Calculated properties

With PBEsol, we obtain for Pt5CuS8 in F-43m, cubic a conventional cell volume of 977.2 Å³ and a number of formula units Z of 4.